First-principles data

ordered Mg0.5Hg0.5SeO4 (C2/m, No. 12) by r2SCAN shifted to the HSE06 gap => refractive index n_b at 589 nm 1.77, n(589 nm) at 7° from c 1.82, n (λ = 589 nm, E nearly ⊥ bc) 1.84
NaLaGa4S8 (Fddd, No. 70) by r2SCAN shifted to the HSE06 gap => real part of the refractive index for E ∥ a at 589 nm 2.47, refractive index n_b at 589 nm 2.38, refractive index at 589 nm for light polarized along c 2.32
Bi2TeO5 (P2_1/c, No. 14) by r2SCAN shifted to the HSE06 gap => refractive index n_b at 589 nm 2.36, n(589 nm) at 5° from c 2.36, n (λ = 589 nm, E nearly ⊥ bc) 2.49 [experiment: Bi2TeO5 (smirnite, Aem2): refractive index = 2.36 (at 589 nm, middle principal value)]
Na6Be2O5 (P4_2/mnm, No. 136) by r2SCAN shifted to the HSE06 gap => n_o(589 nm) 1.60, refractive index at 589 nm for light polarized along c 1.59
Li4Fe3GaO8 (R-3m, No. 166) by r2SCAN+U shifted to the HSE06 gap => n_o(589 nm) 2.14, refractive index at 589 nm for light polarized along c 1.97
ZnH2Se2O8 (P21/c) by r2SCAN shifted to the HSE06 gap => n(589 nm) at 4° from c 1.71, refractive index n_b at 589 nm 1.72, n (λ = 589 nm, E nearly ⊥ bc) 1.75
Li4Mn5O10 (P-1, No. 2) by r2SCAN+U shifted to the HSE06 gap => refractive index n at 40° from [010] (λ = 589 nm) 2.01, 589 nm refractive index along an indicatrix axis inclined at 56° to a 2.22, n(589 nm) at 38° from c 2.43
Ra4CaU3O12 (C2/m, No. 12) by r2SCAN+U shifted to the HSE06 gap => 589 nm refractive index along an indicatrix axis inclined at 6° to a 2.08, refractive index at 589 nm nearly normal to the ab plane 2.42, refractive index n_b at 589 nm 2.57
YNi2SbO6 (R3, No. 146) by r2SCAN+U shifted to the HSE06 gap => n_o(589 nm) 2.04, refractive index at 589 nm for light polarized along c 2.01
CmO(OH) (P21/m) by r2SCAN shifted to the HSE06 gap => refractive index n for 589 nm light polarised normal to (001) 1.96, real part of the refractive index for E ∥ a at 589 nm 2.01, refractive index n_b at 589 nm 2.02
Tl2ThI2Br4 (C2/m, No. 12) by r2SCAN+rVV10 shifted to the HSE06 gap => refractive index n_b at 589 nm 2.13, n (λ = 589 nm, E nearly ⊥ bc) 2.16, n(589 nm) at 3° from c 2.17
SrTaF7 (P21/m) by r2SCAN shifted to the HSE06 gap => refractive index n_b at 589 nm 1.56, 589 nm refractive index along an indicatrix axis inclined at 8° to a 1.56, refractive index at 589 nm nearly normal to the ab plane 1.57